## La2Ni2Al3 in C2/m
DFT (r2SCAN) results
elastic constant (C44): 61.0 GPa
elastic constant (C55): 44.0 GPa
elastic constant (C66): 35.3 GPa
elastic constant (C15): -8.8 GPa
elastic constant (C25): -9.8 GPa
elastic constant (C35): 17.0 GPa

## CaBiGaB2O7 in Cmm2
r2SCAN shifted to the HSE06 gap results
onset of direct absorption at 1 per μm: 5.16 eV
theoretical onset above band gap: 0.18 eV
onset of direct absorption at 10 per μm: 5.28 eV
direct absorption at 589 nm: 0.00 per μm
efficiency of an ideal solar cell 0.5 μm thick by direct absorption: 0.0 %

## Ni2·H2O in Pc
r2SCAN+rVV10 results
density: 5.44 g/cm³
energy above competing phases: 75 meV/atom
cohesive energy: 4.03 eV/atom
states at Fermi level: 0.43 per eV per atom

## Ca1 Fe1 O1 Se1 in No. 62
DFT (r2SCAN) results
elastic constant (C11): 142 GPa
elastic constant (C12): 32.9 GPa
elastic constant (C13): 32.5 GPa
elastic constant (C22): 117 GPa
elastic constant (C23): 58.9 GPa
elastic constant (C33): 82.8 GPa

## Ag1 Sr2 Zn1 in No. 123, neutral missing Ag atom, 32-atom cell, chemical potentials of the pure elements
hybrid DFT (HSE06) results
remark: doubtful: it includes the strain energy of another functional's geometry
formation energy: 0.6 eV

## zinc tetracyanidoborate (ZnB₂C₈N₈) in No. 164
r2SCAN+rVV10 and r2SCAN results
strongest infrared line: 963 cm-1
strongest infrared line's intensity: 598 km/mol
total infrared intensity: 1656 km/mol
highest polar longitudinal frequency: 2344 cm-1

## RhPd in I41/amd, +3% uniaxial strain along [001]
LAK results
theoretical band gap: 0.0 eV

## Br2 Cd1 O2 Pb1 Sr1 in No. 8, at 300 kelvin
DFT (r2SCAN) results
median speed (heat carriers along the best direction): 1.1 km/s
median lifetime (heat carriers along the best direction): 5.4 ps

## C₃₀H₃₀Er₂N₂O₁₆ in No. 2
r2SCAN+rVV10 results
shear modulus: 10.1 GPa
Young's modulus: 26.4 GPa
Poisson ratio: 0.31
density: 2.17 g/cm³
hydrostatic bulk modulus: 18.4 GPa
universal anisotropy index: 9.4

## Ag2 Ca3 Sn1 in No. 164
DFT (r2SCAN) results
shear modulus: 25 GPa
Young's modulus: 63 GPa

## selenious anhydride (SeO₂) in No. 26, +3% strain along the [010] axis, no transverse cell relaxation
HSE06+BSE results
binding energy of the lowest direct exciton: 1.352 eV
energy of the lowest bright exciton: 4.187 eV
refractive index at 589 nm with excitons: 2.097
lab value: unstrained SeO2 (P42/mbc): refractive index 1.76 (at 589 nm)

## C1 Cs1 N5 O2 in No. 15, holes
r2SCAN with spin–orbit coupling results
remark: The holes are so heavy that they may hop rather than move in bands, which the calculation assumes
Seebeck coefficient at 600 K (doping 1e+18 per cm³): 872 μV/K
Seebeck coefficient at 600 K (doping 1e+19 per cm³): 674 μV/K
Seebeck coefficient at 600 K (doping 1e+20 per cm³): 475 μV/K
Seebeck coefficient at 600 K (doping 1e+21 per cm³): 274 μV/K